1. CuMgCrTe₃ (No. 162): r²SCAN+rVV10 total spin moment per formula unit 0.00 μB
2. LiBiMgO₄ (No. 74): r²SCAN magnetic moment 0.00 μB per formula unit
3. Gd₂Ag₅Al₅ (No. 47): PBE+U net magnetic moment 0.00 μB per formula unit
4. BaNiAlSi2 (P-6m2): r²SCAN net magnetic moment 0.00 μB/formula unit
5. VN (No. 194): r²SCAN magnetic moment per formula unit 0.00 μB
6. ScNb₂O₆ (No. 14): r²SCAN (remark: the magnetic order is undecided) magnetic moment per formula unit 0.93 μB
7. PaU₂S₆ (No. 71): r²SCAN total spin moment per formula unit 5.00 μB
8. TiPd₂ (No. 139): GGA-PBEsol total spin moment 0.00 μB/formula unit
9. AlSnTaO6 (Pbcn): r²SCAN+rVV10 magnetic moment 0.00 μB per formula unit
10. Ba₂Pt₂Al (No. 71): GGA-PBE M_tot per f.u. 0.00 Bohr magnetons
11. Ba₃Ni₂SeO₉ (No. 156): r²SCAN+U magnetic moment 0.00 μB/formula unit
12. Sm₂Bi₄O₉ (No. 3): HSE (remark: 4f moments left out) net magnetic moment 0.00 μB per formula unit
13. Fe₂CrCSn (No. 123): WC (remark: another spin order may be lower) total spin moment 3.91 μB/formula unit
14. KZnBi (P-6m2): LDA net magnetic moment 0.00 μB/formula unit
15. SnV3Cl8 (R-3m): r²SCAN+U+rVV10 total spin moment per formula unit 0.00 μB
16. NbMn₂Ga (No. 225): r²SCAN total spin moment 5.54 μB/formula unit
17. Ge₃SiO₈ (No. 152): r²SCAN total spin moment 0.00 μB/formula unit
18. Ti₃Mo₄C₅ (No. 166): r²SCAN total magnetic moment 0.00 μB/formula unit
19. CaSnAs2 (R-3m): r²SCAN+rVV10 total magnetic moment per formula unit 0.00 μB
20. LiCa₂RuO₆ (No. 87): N12 (remark: another spin order may be lower) total magnetic moment 0.82 μB per formula unit
21. rock-salt EuS (Fm-3m): GGA-PBEsol net moment 6.93 μB/formula unit
22. Ca₆La₄Y₂O₁₅ (No. 12): r²SCAN total magnetic moment per formula unit 0.00 μB
23. K₂CaVCl₆ (No. 225): r²SCAN+U+rVV10 net magnetic moment 0.00 μB/formula unit
24. cubic Dy₂O₃: PBE0 (remark: 4f moments left out) magnetic moment 0.00 μB/formula unit